Computed values

With RPA+ on HSE06's orbitals, we obtain for oxygen vacancy hopping in La2O3 (hexagonal, +2 charge state) (remark: not checked against measurements) a migration energy for a single jump over the second-shortest distance (3.14 Å) of 0.57 eV. With DFT-HSE06, we obtain for zirconium diffusing interstitially in CdTe (zinc-blende, +4 charge state) (remark: this method missed its lab check) an E_mig for diffusion in three dimensions of 1.66 eV. Calculations on silver diffusing interstitially in ZrHfO4 (ordered ferroelectric, +2 charge state, unpaired electrons: 1) with DFT-HSE06 (remark: r2SCAN's value in the smaller cell, where this and the later corrections are taken, differs from the larger cell's by 0.26 eV; this method missed its lab check) yield an E_mig for diffusion along [1 0 0] of 1.47 eV. Calculations on titanium diffusing interstitially in HfSiO4 (zircon-type, +4 charge state) with DFT-HSE06 (remark: r2SCAN's barrier changed by +0.55 eV from the smaller supercell to the larger, so it may not be converged in the cell's size; this method missed its lab check) yield an E_mig for diffusion along [0 0 1] of 1.20 eV. Calculations on aluminum diffusing interstitially in Al3Y5C4 (P4/mbm, tetragonal) (path: the easiest) with r²SCAN on a learned potential's paths yield a migration barrier of 0.90 eV. Calculations on F migration by the interstitial mechanism in InGaAs2 (ordered zinc-blende, charge -1) with DFT-HSE06 (remark: The lowest form's or the saddle's largest moves, in the smaller cell and then in HSE06, add up to over 0.8 Å, so HSE06's value is less sure; not checked against measurements) yield an Em in the (0 0 1) plane of 0.66 eV. Calculations on oxygen vacancy hopping in orthorhombic TiCaO3 (ion charge: -2, path: the easiest) with r²SCAN on a learned potential's paths yield a migration barrier of 0.40 eV. With r²SCAN on a learned potential's paths, we obtain for oxygen vacancy hopping in Al6Ba2O11 (Pnnm, orthorhombic) (ion charge: -2, path: the easiest) a migration barrier of 1.41 eV.